Q: What does hybrid DFT (HSE06) give for the Ti_Hf-V_O complex in orthorhombic hafnium(IV) oxide (#29) (remark: the host may rearrange around Ti_Hf(+2))?
A: The complex binding energy (positive if bound) for Fermi level at the host's own trapped hole's level is 0.36 eV.

Q: What does hybrid DFT (HSE06) give for the B_Si-V_Si complex in beta-carborundum (remark: B_Si–v_Si can rearrange into a lower defect; v_Si can rearrange into a lower defect)?
A: The complex binding energy (positive if bound) for (B_Si–V_Si)′ formed from B_Si′ + V_Si^{×} is 0.20 eV and the complex binding energy (positive if bound) for (B_Si–V_Si)′′ formed from B_Si′ + V_Si′ is -0.26 eV.